r2SCAN with HSE06 band edges run on Ta9VO25 [I-4], interstitial Ta, in the growth that favours it most (remark: further charges may be stable) finished: formation energy in the +5 charge state with the Fermi level at the valence band maximum = -11.29 eV
HSE06 hybrid DFT run on Ti2Sn [P6_3/mmc, #194], external pressure of 12 GPa (remark: without LO-TO splitting) finished: highest phonon wavenumber at q = 0 (without LO–TO splitting) = 333 cm-1
r2SCAN meta-GGA run on LiZnPS4 [I-4, #82], temp. 300 K finished: κ_L along a = 4.5 W/mK, b-direction phonon thermal conductivity k_ph = 4.5 W/mK, κ_lat (c axis) = 6.0 W/mK
r2SCAN meta-GGA run on Y4PtPSe2 [P2/m, #10] finished: stiffness coefficient c44 = 55.4 GPa, stiffness coefficient c55 = 42.5 GPa, stiffness coefficient c66 = 43.7 GPa, stiffness coefficient c15 = -8.4 GPa, stiffness coefficient c25 = 15.5 GPa, stiffness coefficient c35 = 2.0 GPa
PBEsol+DMFT run on Ni6In2C [Fm-3m, #225] finished: long-time d-shell moment in the paramagnet (maximum over sites) = 0.056 μ_B, largest instantaneous d-shell magnetic moment = 1.012 μ_B, quasiparticle mass enhancement factor m*/m_b = 1.338
HSE06 hybrid DFT run on CdZn2S2Se [I-4m2, #119], external pressure of 2 GPa finished: calculated minimum direct energy gap = 2.542 eV
r2SCAN meta-GGA run on La4GeAsTe2 [R-3m, #166] finished: formation energy = -1.7 eV/atom
DFT (PBEsol) run on Ba2GaAl4Si3 [P-4m2, #115] finished: electronic density of states near the Fermi level (within about 0.4 eV) = 0.374 states/eV per atom
PBEsol+DMFT run on MnSnSe4 [P2/m, #10] finished: long-time d-shell moment in the paramagnet (maximum over sites) = 3.226 μ_B, largest instantaneous d-shell magnetic moment = 3.449 μ_B
r2SCAN meta-GGA run on NaZnHP2O7 [P-1, #2] finished: upper limit of the phonon spectrum = 2337 cm-1, highest Γ-point LO phonon wavenumber = 2337 cm-1, ⟨ω_ph⟩ = 559 cm-1, θ_D (from mean phonon frequency) = 1073 K, width of the largest phonon bandgap = 779 cm-1, vibrational zero-point energy = 104.0 meV per atom
N12 run on MgTiIrIn [F-43m, #216] (remark: doubtful) finished: low-frequency dielectric constant = 41
r2SCAN meta-GGA run on Ca5P9 [Fdd2] finished: ω_p = 1.16 eV, Fermi velocity v_F (rms) = 1.91 ×10⁵ m/s, figure of merit ρ_0λ = 76.8 ×10⁻¹⁶ Ω m², ω_p,min = 0.87 eV, max. plasma freq. = 1.53 eV, ρ_0λ along the best axis = 47.1 ×10⁻¹⁶ Ω m²
r2SCAN0 run on LiRaCl3 [Pnma, #62] finished: average volume per atom = 25 Å3/atom
r2SCAN meta-GGA run on CaY2AgAu2In3 [Amm2, #38] finished: stiffness coefficient c44 = 41.5 GPa, stiffness coefficient c55 = 55.6 GPa, stiffness coefficient c66 = 51.9 GPa
r2SCAN meta-GGA run on CrVO4-type InVO4, neutral Va_In, In-rich limit finished: ΔE_f = 9.8 eV
r2SCAN meta-GGA run on K3TaF8 [P6_3mc, #186] finished: bulk elastic modulus = 33 GPa